We ran DFT-PBEsol on Sr₄Zr₃O₁₀ [I4/mmm, no. 139] (under uniaxial strain of +1% in the [110] direction) and found that its E(ε) − E(0) is 0.787 meV per atom and its stress along the uniaxial loading direction (positive for tension) is 1.871 GPa.

We ran DFT-HSE06 on monoclinic WO3 [P21/c] (-3% uniaxial strain along [100], other dimensions held) (remark: doubtful) and found that its E(ε) − E(0) is 3.311 meV per atom and its stress along the uniaxial loading direction (positive for tension) is -1.991 GPa.

When GeSi2 [P3m1] (+1.2% uniaxial strain along [0001]) is calculated with DFT-r2SCAN, the E(ε) − E(0) is 1.643 meV per atom and the stress along the uniaxial loading direction (positive for tension) is 2.183 GPa.

We ran DFT-r2SCAN on Ga₄Al₂PSb₅ [P3m1, no. 156] (uniaxial [11̄00] strain of +2.25%, laterally clamped) and found that its E(ε) − E(0) is 4.525 meV per atom and its stress along the uniaxial loading direction (positive for tension) is 2.345 GPa.

We ran MACE-MPA-0 (machine-learned potential) on Rb₃TcO₄ [I4̄2m, no. 121] (under uniaxial strain of -2% in the [100] direction) and found that its E(ε) − E(0) is 1.240 meV per atom and its stress along the uniaxial loading direction (positive for tension) is -0.874 GPa.

We ran DFT-PBEsol on RbYO₂ [R3̄m, no. 166] (+3.38% shear, axes [112̄0] and [11̄00]) and found that its E(ε) − E(0) is 4.130 meV per atom and its τ_shear is 2.336 GPa.

When ordered W₀.₂₅Mo₀.₇₅Se₂ [P6̄m2, no. 187] (under uniaxial strain of -0.75% in the [112̄0] direction) is calculated with PET-OMAD-S+D3(BJ) (machine-learned potential), the E(ε) − E(0) is 0.595 meV per atom and the stress along the uniaxial loading direction (positive for tension) is -1.372 GPa.

We ran PET-OMat-S (machine-learned potential) on LaGe₅ [Immm, no. 71] (+2.25% equibiaxial strain in (100)) and found that its E(ε) − E(0) is 7.454 meV per atom and its direction-averaged in-plane stress σ_ip (positive for tension) is 2.502 GPa.